First-principles data

crystal	symmetry	method	remark	result
cubic CoLu<sub>2</sub>O<sub>6</sub>Ti	Fm-3m	SevenNet-l3i5 (machine-learned potential)	-	volume of the unit cell (Z = 4) 438.1 Å³
La2Co3AuSi4	P-4m2	LDA	-	volume of the unit cell (10 atoms) 160.4 Å³
orthorhombic HfNbVWO8	Pmmm, no. 47	PBEsol	-	volume of the unit cell (Z = 1) 136.5 Å³
tetragonal CrRuTaV	P4mm	PBEsol	-	volume of the unit cell (Z = 1) 54.89 Å³
rhombohedral AlNb<sub>3</sub>PtW<sub>3</sub>	R3	PW91	-	volume of the unit cell (hexagonal axes, Z = 3) 400.2 Å³; volume per atom 16.68 Å³
Ba2Au6Ge3	P-62m	r2SCAN	-	volume of the unit cell (Z = 1) 255.8 Å³
scheelite strontium tungstate	I4<sub>1</sub>/a	HSE06	-	volume of the unit cell (24 atoms) 357.6 Å³
rhombohedral Ba<sub>3</sub>O<sub>9</sub>Y<sub>4</sub>	R32	PBE	-	volume of the unit cell (hexagonal axes, 48 atoms) 831.4 Å³
rhombohedral HfO<sub>6</sub>Sc<sub>2</sub>Sr	R32	PBE	-	volume of the unit cell (hexagonal axes) 389.4 Å³; number of atoms in the cell 30; volume per atom 12.98 Å³
platinum	-	LAK	-	volume of the unit cell 64.28 Å³; number of atoms in the cell 4
InSb3N2As2	P3m1	LDA	doubtful: it relaxed to a cell whose proportions differ from the given one's by over 8%	volume of the unit cell (Z = 1) 189.0 Å³
trigonal CrTa<sub>5</sub>	P-3m1	PBEsol	-	volume of the unit cell (Z = 1) 99.74 Å³; volume per atom 16.62 Å³
Ca5Sn3	P63/mcm	r2SCAN	-	volume of the unit cell (16 atoms) 516.5 Å³
YSc3Cu2	Pmc21	r2SCAN	-	volume of the unit cell 257.0 Å³; number of atoms in the cell 12; volume per atom 21.42 Å³
rhombohedral Ca<sub>3</sub>LuNiO<sub>6</sub>	R-3c	PBE+U	-	volume of the unit cell (hexagonal axes) 821.7 Å³; number of atoms in the cell 66
InAuSb2	P-4m2	PBE	-	volume of the unit cell (Z = 1) 135.3 Å³
MgSn2ZnO4	P4mm	rVV10	-	volume of the unit cell (8 atoms) 124.3 Å³; volume per atom 15.54 Å³
tetragonal AuNiPt<sub>4</sub>	P4/mmm	r2SCAN	doubtful	volume of the unit cell (Z = 1) 89.57 Å³
orthorhombic IrV<sub>11</sub>	Immm	SevenNet-0 (machine-learned potential)	-	volume of the unit cell (Z = 2) 323.9 Å³
tetragonal Cr<sub>3</sub>Mo<sub>4</sub>Ta<sub>2</sub>V<sub>2</sub>W<sub>5</sub>	I-42m	PBEsol	-	volume of the unit cell 469.4 Å³; number of atoms in the cell 32
rhombohedral indium manganite	R3m	CHGNet 0.3.0 (machine-learned potential)	not the ground state	volume of the unit cell (hexagonal axes, 15 atoms) 183.5 Å³
BaAl2SnO6	P4/mmm	SevenNet-l3i5 (machine-learned potential)	-	volume of the unit cell 112.4 Å³; number of formula units Z 1
CoNiSi	P63/mmc	r2SCAN	-	volume of the unit cell (Z = 2) 64.20 Å³; volume per atom 10.70 Å³
3R-silver indium oxide	-	r²SCAN+rVV10	-	volume of the unit cell (hexagonal axes, Z = 3) 174.8 Å³
tetragonal GeIn<sub>2</sub>S	I-42d	r2SCAN	-	volume of the unit cell (16 atoms) 444.9 Å³
orthorhombic Rh<sub>5</sub>Sn	Cmmm	PBEsol	-	volume of the unit cell (Z = 2) 173.0 Å³
rhombohedral C<sub>2</sub>NbZr	R3m	PBEsol	-	volume of the unit cell (hexagonal axes) 145.3 Å³; number of formula units Z 3
BaZn3Al	I4mm	PBEsol	-	volume of the unit cell 215.7 Å³; number of atoms in the cell 10
cubic CaFeO<sub>6</sub>RaSr	F-43m	PBEsol	-	volume of the unit cell 540.1 Å³; number of atoms in the cell 40
rhombohedral CeFN	R-3m	HSE06	-	volume of the unit cell (hexagonal axes, Z = 6) 255.4 Å³
WMo4	R-3m	HSE06	-	volume of the unit cell (hexagonal axes) 232.5 Å³; number of formula units Z 3
YC	R-3m	PBEsol	-	volume of the unit cell (hexagonal axes, Z = 6) 189.7 Å³; volume per atom 15.81 Å³